When a neutral Ge monovacancy (V(Ge)) (next to 4 Cu and 4 Ta) in CuGe₂Ta [#129] (periodic cell with 32 atoms) is calculated with rev-vdW-DF2, the density of states within about 0.4 eV of the Fermi level is 0.287 states/eV per atom. We ran HSE06 on LaMoN₃ [#15] and found that its calculated band gap is 3.08 eV. We ran PBEsol on Mo2Ru4AgAl [R-3m] (-1.2% uniaxial strain along [0001]) and found that its lowest optical phonon at the zone centre (negative if imaginary) is 115.0 cm⁻¹. When CsK2InP2 [Ibam] is calculated with r2SCAN+rVV10, the mean electron effective mass is 0.23 m_e. When InSi₂ [#166] is calculated with PBEsol, the bulk modulus is 58 GPa. We ran r2SCAN+rVV10 on CdPb₆Se₇ [#139] and found that its volume is 28.2 Å³/atom. When amorphous Nb62La38 oxide is calculated with r2SCAN+rVV10 (remark: a learned potential made the glass), the harmonic heat capacity (100 K) is 0.186 J/(g K), the harmonic heat capacity (150 K) is 0.270 J/(g K), the harmonic heat capacity (200 K) is 0.333 J/(g K), the harmonic heat capacity (250 K) is 0.379 J/(g K), the harmonic heat capacity (300 K) is 0.413 J/(g K) and the harmonic heat capacity (400 K) is 0.457 J/(g K). We ran HSE06 on As₃K₅Rb₄ [#12] and found that its calculated band gap is 0.15 eV. We ran Boltzmann equation in r2SCAN on BaGe₄O₉ [#150] (temperature: 300) and found that its mean width of the phonons, as a share of their frequency, in r2SCAN at 300 K is 1.3 % and its share of the lattice thermal conductivity that is tunnelling between modes at 300 K by the Boltzmann equation in r2SCAN is 14.60 %. We ran r²SCAN on GeInMg₄Pt₂ [#187] and found that its bulk modulus is 93 GPa. We ran r²SCAN on the 119Sn Mössbauer spectrum of MnO₄SnZn [#91] and found that its isomer shift against CaSnO3 or SnO2 (Sn) is 0.67 mm/s, its quadrupole splitting (Sn) is 0.02 mm/s, its field gradient Vzz (Sn) is -0.173 ×10²¹ V/m² and its field gradient's asymmetry (Sn) is 0.80. We ran r2SCAN+U on FeO₂₄P₆Ti₄ [#5] and found that its energy above hull is 0.0 meV/atom and its density is 3.05 g/cm³.